Calculated properties

- ScPdGa in P6₃/mmc: r2SCAN Im ε_inter at ħω = 0.5 eV 50, Im ε_inter at ħω = 0.75 eV 26, Im ε_inter at ħω = 1 eV 20, Im ε_inter at ħω = 1.25 eV 16, Im ε_inter at ħω = 1.5 eV 14, Im ε_inter at ħω = 2 eV 15